First-principles data

Hf2ZrTiN4 [I-4m2] by SevenNet-l3i5 (machine-learned potential) => lowest zone-centre optic mode frequency (negative when imaginary) 125.1 cm⁻¹
Ag2CuRh [P4/mmm, no. 123] by DFT (PBEsol) => lowest zone-centre optic mode frequency (negative when imaginary) 93.97 cm⁻¹
AlB2-type ScB2 by DFT (PBE) => lowest zone-centre optic mode frequency (negative when imaginary) 413.9 cm⁻¹
K2S [Fm-3m, no. 225], uniaxial strain ε = +2% along [111] by DFT (PBEsol) => lowest zone-centre optic mode frequency (negative when imaginary) 124.9 cm⁻¹, lattice thermal conductivity (κxx + κyy + κzz)/3 at 300 K 3.305 W/(m·K), 300 K lattice thermal conductivity (LTC) transverse to the c axis 3.371 W/(m·K), lattice contribution to the c-axis thermal conductivity at 300 K 3.174 W/(m·K), isotropic average of the lattice thermal conductivity tensor at 300 K in the absence of isotopic disorder 3.326 W/(m·K)
Ga2Ge2O7 [Fd-3m] by DFT (PBE) => lowest zone-centre optic mode frequency (negative when imaginary) -109.1 cm⁻¹, signed birefringence (nε − nω) 0.000
AlGaN2 [P4/nmm, no. 129] by DFT (PBEsol) => lowest zone-centre optic mode frequency (negative when imaginary) 157.2 cm⁻¹, lattice thermal conductivity (κxx + κyy + κzz)/3 at 300 K 17.46 W/(m·K), 300 K lattice thermal conductivity (LTC) transverse to the c axis 19.28 W/(m·K), lattice contribution to the c-axis thermal conductivity at 300 K 13.82 W/(m·K), isotropic average of the lattice thermal conductivity tensor at 300 K in the absence of isotopic disorder 17.54 W/(m·K)
ScLuAl2O6 [P4/mmm] by SevenNet-0 (machine-learned potential) => lowest zone-centre optic mode frequency (negative when imaginary) -330.0 cm⁻¹
VTa2CN2 [P3m1, no. 156] by SevenNet-0 (machine-learned potential) => lowest zone-centre optic mode frequency (negative when imaginary) 70.01 cm⁻¹
Mg2SrSb2 [P-3m1, no. 164] by DFT (PBEsol) => lowest zone-centre optic mode frequency (negative when imaginary) 74.51 cm⁻¹, lattice thermal conductivity (κxx + κyy + κzz)/3 at 300 K 6.386 W/(m·K), 300 K lattice thermal conductivity (LTC) transverse to the c axis 6.450 W/(m·K), lattice contribution to the c-axis thermal conductivity at 300 K 6.256 W/(m·K), isotropic average of the lattice thermal conductivity tensor at 300 K in the absence of isotopic disorder 6.486 W/(m·K)
MoCo [P4/mmm] by PET-OMAD-S (machine-learned potential) => lowest zone-centre optic mode frequency (negative when imaginary) 179.2 cm⁻¹
Al2CuTi [P-6m2, no. 187] by r2SCAN meta-GGA => lowest zone-centre optic mode frequency (negative when imaginary) 128.2 cm⁻¹, 300 K lattice-scattering resistivity along c 88.79 micro-ohm cm, conduction-electron mean free path at 300 K 9.793 nm
NbTaVC2 [R3m] by PET-OMAD-S (machine-learned potential) => lowest zone-centre optic mode frequency (negative when imaginary) 101.0 cm⁻¹